Simulation summary

crystal & symmetry & method & result \\
\hline
MgMoF5 & C2/c & r2SCAN+U shifted to the HSE06 gap & n(0) 1.53; high-frequency dielectric constant 2.34; refractive index n (λ = 589 nm) 1.54; static electronic birefringence 0.023; Δn(589 nm) 0.023; Abbe value 55 \\
Mn2O(PO4)2 & Pnma & r2SCAN+U shifted to the HSE06 gap & n(0) 2.08; high-frequency dielectric constant 4.34; refractive index n (λ = 589 nm) 2.28; static electronic birefringence 0.141; Δn(589 nm) 0.238; threshold energy for direct absorption of 1 per micrometer 2.19 eV \\